r2SCAN, harmonic run on Cu₂HgGeSeS₃ [Cm] finished: min. optical phonon freq. at Γ (DFT-r2SCAN, neg. if imag.) = 39 cm⁻¹, r2SCAN maximum zone-center phonon frequency without the nonanalytic correction = 361 cm⁻¹, lowest r2SCAN vibrational frequency among modes that double the unit cell (negative for an imaginary mode) = 32 cm⁻¹, frequency of the most unstable phonon mode from r2SCAN (negative, or 0 if all modes are stable) = 0 cm⁻¹, maximum phonon energy ħω_max (r²SCAN) = 372 cm⁻¹, mean phonon wavenumber at the r²SCAN level = 177 cm⁻¹
r2SCAN+rVV10, harmonic run on TaTe₄ [P4/ncc] finished: min. optical phonon freq. at Γ (DFT-r2SCAN, neg. if imag.) = 23 cm⁻¹, r2SCAN maximum zone-center phonon frequency without the nonanalytic correction = 185 cm⁻¹, lowest r2SCAN vibrational frequency among modes that double the unit cell (negative for an imaginary mode) = 12 cm⁻¹, frequency of the most unstable phonon mode from r2SCAN (negative, or 0 if all modes are stable) = 0 cm⁻¹, maximum phonon energy ħω_max (r²SCAN) = 187 cm⁻¹, mean phonon wavenumber at the r²SCAN level = 116 cm⁻¹
r2SCAN, harmonic run on YB₄ [P4/mbm] finished: min. optical phonon freq. at Γ (DFT-r2SCAN, neg. if imag.) = 136 cm⁻¹, r2SCAN maximum zone-center phonon frequency without the nonanalytic correction = 1232 cm⁻¹, lowest r2SCAN vibrational frequency among modes that double the unit cell (negative for an imaginary mode) = 105 cm⁻¹, frequency of the most unstable phonon mode from r2SCAN (negative, or 0 if all modes are stable) = 0 cm⁻¹, maximum phonon energy ħω_max (r²SCAN) = 1232 cm⁻¹, mean phonon wavenumber at the r²SCAN level = 567 cm⁻¹
r2SCAN, harmonic run on pyrochlore Y₂Ge₂O₇ finished: min. optical phonon freq. at Γ (DFT-r2SCAN, neg. if imag.) = 84 cm⁻¹, r2SCAN maximum zone-center phonon frequency without the nonanalytic correction = 753 cm⁻¹, lowest r2SCAN vibrational frequency among modes that double the unit cell (negative for an imaginary mode) = 86 cm⁻¹, frequency of the most unstable phonon mode from r2SCAN (negative, or 0 if all modes are stable) = 0 cm⁻¹, maximum phonon energy ħω_max (r²SCAN) = 777 cm⁻¹, mean phonon wavenumber at the r²SCAN level = 388 cm⁻¹
r2SCAN+rVV10, harmonic run on TiVP [Pnma] finished: min. optical phonon freq. at Γ (DFT-r2SCAN, neg. if imag.) = 169 cm⁻¹, r2SCAN maximum zone-center phonon frequency without the nonanalytic correction = 476 cm⁻¹, lowest r2SCAN vibrational frequency among modes that double the unit cell (negative for an imaginary mode) = 99 cm⁻¹, frequency of the most unstable phonon mode from r2SCAN (negative, or 0 if all modes are stable) = 0 cm⁻¹, maximum phonon energy ħω_max (r²SCAN) = 476 cm⁻¹, mean phonon wavenumber at the r²SCAN level = 296 cm⁻¹
r2SCAN+rVV10, harmonic run on HgZnGe₂As₄ [I4̄], element: Hg finished: min. optical phonon freq. at Γ (DFT-r2SCAN, neg. if imag.) = 43 cm⁻¹, r2SCAN maximum zone-center phonon frequency without the nonanalytic correction = 274 cm⁻¹, lowest r2SCAN vibrational frequency among modes that double the unit cell (negative for an imaginary mode) = 34 cm⁻¹, frequency of the most unstable phonon mode from r2SCAN (negative, or 0 if all modes are stable) = 0 cm⁻¹, maximum phonon energy ħω_max (r²SCAN) = 276 cm⁻¹, mean phonon wavenumber at the r²SCAN level = 163 cm⁻¹
r2SCAN, harmonic run on TaN [P-62m] finished: min. optical phonon freq. at Γ (DFT-r2SCAN, neg. if imag.) = 150 cm⁻¹, r2SCAN maximum zone-center phonon frequency without the nonanalytic correction = 696 cm⁻¹, lowest r2SCAN vibrational frequency among modes that double the unit cell (negative for an imaginary mode) = 106 cm⁻¹, frequency of the most unstable phonon mode from r2SCAN (negative, or 0 if all modes are stable) = 0 cm⁻¹, maximum phonon energy ħω_max (r²SCAN) = 712 cm⁻¹, mean phonon wavenumber at the r²SCAN level = 400 cm⁻¹
r2SCAN, harmonic run on Ga₃AlN₄ [Pmn2₁] finished: min. optical phonon freq. at Γ (DFT-r2SCAN, neg. if imag.) = 144 cm⁻¹, r2SCAN maximum zone-center phonon frequency without the nonanalytic correction = 735 cm⁻¹, lowest r2SCAN vibrational frequency among modes that double the unit cell (negative for an imaginary mode) = 110 cm⁻¹, frequency of the most unstable phonon mode from r2SCAN (negative, or 0 if all modes are stable) = 0 cm⁻¹, maximum phonon energy ħω_max (r²SCAN) = 807 cm⁻¹, mean phonon wavenumber at the r²SCAN level = 448 cm⁻¹